First-principles data

With Boltzmann equation in PBEsol, we obtain for AgZn2InTe4 [I-42m] (temperature: 300) a mean κL at room temperature (BTE, PBEsol) of 4.33 W/(m·K), a lattice thermal conductivity along the least conductive direction at room temperature (BTE, PBEsol) of 4.17 W/(m·K), a κL,max/κL,min at room temperature from the PBEsol phonon BTE of 1.06, an average fractional linewidth Γ/ω at room temperature from the phonon BTE with PBEsol force constants of 1.77 % and a κC/(κP + κC) at room temperature (PBEsol phonon BTE) of 1.96 %. With Boltzmann equation in PBEsol, we obtain for AgGaTe2 [I-42d] (temperature: 300) a mean κL at room temperature (BTE, PBEsol) of 2.46 W/(m·K), a lattice thermal conductivity along the least conductive direction at room temperature (BTE, PBEsol) of 2.46 W/(m·K), a κL,max/κL,min at room temperature from the PBEsol phonon BTE of 1.00, an average fractional linewidth Γ/ω at room temperature from the phonon BTE with PBEsol force constants of 2.62 % and a κC/(κP + κC) at room temperature (PBEsol phonon BTE) of 3.46 %. When it is measured, the thermal conductivity is 1 W/(m K) (chalcopyrite, 300 K).